DFT results

Task: estimate the r2SCAN+U result for Ba₃Cr₂NbO₉ in P3̄m1.
Answer: Fermi-level DOS projected onto Ba 5d orbitals (per eV per Ba atom) 0.015, Fermi-level DOS projected onto Cr 3d orbitals (per eV per Cr atom) 0.39, Fermi-level DOS projected onto Nb 4d orbitals (per eV per Nb atom) 0.005 and Fermi-level DOS projected onto O 2p orbitals (per eV per O atom) 0.072

Q: What does DFT-r2SCAN give for Mn₃Ru₄Al in Pmmm?
A: The Fermi-level DOS projected onto Mn 3d orbitals (per eV per Mn atom) is 0.37, the Fermi-level DOS projected onto Ru 4d orbitals (per eV per Ru atom) is 0.68 and the Fermi-level DOS projected onto Al 3p orbitals (per eV per Al atom) is 0.19.

Q: What does DFT-r2SCAN give for LaY₃Ru in Cm?
A: The Fermi-level DOS projected onto La 5d orbitals (per eV per La atom) is 0.81, the Fermi-level DOS projected onto La 4f orbitals (per eV per La atom) is 0.080, the Fermi-level DOS projected onto Y 4d orbitals (per eV per Y atom) is 0.79 and the Fermi-level DOS projected onto Ru 4d orbitals (per eV per Ru atom) is 0.32.

Q: What does DFT-r2SCAN give for Sc₃Ni₄Sn₂ in P3̄m1?
A: The Fermi-level DOS projected onto Sc 3d orbitals (per eV per Sc atom) is 0.59, the Fermi-level DOS projected onto Ni 3d orbitals (per eV per Ni atom) is 0.68, the Fermi-level DOS projected onto Sn 5s orbitals (per eV per Sn atom) is 0.022 and the Fermi-level DOS projected onto Sn 5p orbitals (per eV per Sn atom) is 0.45.